## orthorhombic O5 Se1 Ti1 (Pnma, #62)
r²SCAN results
energy separation ΔE to the next valence band: 0.00 eV

## ScIn2BN4 (C2/m)
GGA-PBEsol results
minimum optical phonon frequency ω_min at the Γ point (imaginary modes negative): -622.9 cm^-1

## Hf6BAs2 (P-62m)
r²SCAN results
formation energy: -0.8 eV/atom

## orthorhombic As1 Mg1 Sb1 Si1 (I212121, #24)
r²SCAN results
theoretical lowest direct bandgap: 1.006 eV

## hexagonal GaN, F at an interstitial site
HSE results
remark: F_i can rearrange into a lower defect
M_tot (q = +1): 0 Bohr magnetons
M_tot (q = -1): 0 Bohr magnetons

## tetragonal Al1 Cu1 Ga2 Y1 (I-4m2, #119)
r²SCAN results
reflectivity at 450 nm: 53 %
reflectivity at 550 nm: 51 %
reflectivity at 633 nm: 56 %
reflectivity at 650 nm: 58 %

## trigonal C5 Ge1 Si5 Sn1 (P3m1, #156), at 5 GPa
GFN1-xTB (tight binding) results
minimum optical phonon frequency ω_min at the Γ point (imaginary modes negative): 66.26 cm^-1

## tetragonal Au2 Mg1 Y3 (P4/mmm, #123)
r²SCAN results
K0: 64 GPa

## orthorhombic Cu1 Sc6 Zn5 (Cmmm, #65)
r²SCAN results
interband part of Im ε(ω) at a photon energy of 3 eV: 11
interband part of Im ε(ω) at a photon energy of 5 eV: 8.3

## orthorhombic Ag2 F2 O6 Se2 Zr1 (Cmce, #64), O-on-F antisite defect, site 8f at 0 0.09 0.12, in equilibrium with the phases into which the crystal would decompose
r2SCAN with HSE06 band edges results
remark: further charges may be stable
ΔHf (EF = E_VBM + Eg/2): 0.63 eV

## tetragonal Al3 Cu1 P2 Se2 (P-4m2, #115)
PET-OMAD-S (machine-learned potential) results
remark: without LO-TO splitting
ω_max(Γ): 444 cm^-1

## monoclinic C2 Cr1 N4 Nb4 V1 (Cm, #8), +3% biaxial strain in the (100) plane
PET-OMAD-S (machine-learned potential) results
volume per atom: 10 Å³ per atom

## monoclinic Ga3 In1 Y3 (C2/m, #12)
r²SCAN results
energy above the convex hull: 53 meV per atom
atomisation energy per atom: 4.03 eV/atom
mass density: 6.00 g/cm3

## stannite-type Cu2ZnGeS4
DD-r2SCANH with spin-orbit coupling results
theoretical energy band gap: 1.7 eV
observed: band gap 2.25 eV (stannite, 300 K, direct)

## Co2O(PO4) (I41/amd)
r2SCAN+U results
volume-specific absorption cross-section σ_abs/V of a small sphere in H₂O (400–700 nm): 5.7 μm²/μm³
volume-specific absorption cross-section σ_abs/V of a small sphere in H₂O (700–1350 nm): 17 μm²/μm³

## BaSe2S (P-421m)
rSCAN results
volume per atom: 28 Å³ per atom

## Pr11Ni4In9 (Cmmm), (100) surface, ending in 2 Pr over Pr
r²SCAN results
outward relaxation of surface Pr atoms relative to the slab center: -0.18 angstrom

## triclinic C8H5CuN7O2 (P-1, #2)
r2SCAN+rVV10 results
elastic stiffness constant C44: 9.2 GPa
elastic stiffness constant C55: 10.2 GPa
elastic stiffness constant C66: 5.6 GPa
elastic stiffness constant C14: -1.0 GPa
elastic stiffness constant C15: 4.8 GPa
elastic stiffness constant C16: 3.5 GPa

## CrSO4 (Cmcm)
r2SCAN+U results
me*: 1.20 m_0

## tetragonal ordered Sn0.2Ge0.8 (I41/a, #88), (101) facet, 9.9 Å film, hydrogen-capped
LDA results
remark: doubtful: it includes the strain energy of another functional's geometry
surface energy referenced to the bulk and molecular H2: 0.225 J/m2

## Zr2N (P42/mnm)
r²SCAN results
Drude plasma frequency: 3.97 eV
Fermi velocity vF (rms): 4.80 ×10⁵ m/s
resistivity–mean free path product (ρλ): 15.3 ×10⁻¹⁶ Ω m²
lowest Drude plasma frequency: 3.10 eV
Drude plasma energy (maximum over directions): 5.31 eV
ρ × λ (best axis): 8.72 ×10⁻¹⁶ Ω m²

## tetragonal V2 W1 (I4/mmm, #139)
GGA-PBEsol results
minimum optical phonon frequency ω_min at the Γ point (imaginary modes negative): 210.5 cm^-1
ρph(300 K) in the ab plane: 12.06 uOhm cm
phonon-limited resistivity along the c axis at 300 K: 15.72 uOhm cm
λe-ph: 0.739
mean free path of electrons at 300 K: 4.407 nm

## tetragonal Al2 Ba1 Sn2 (P4/nmm, #129)
r²SCAN results
reflectivity at 450 nm: 63 %
reflectivity at 550 nm: 58 %
reflectivity at 633 nm: 54 %
reflectivity at 650 nm: 54 %

## rhombohedral Ge1 In2 S1 (R-3m, #166)
GGA-PBEsol results
minimum optical phonon frequency ω_min at the Γ point (imaginary modes negative): 83.40 cm^-1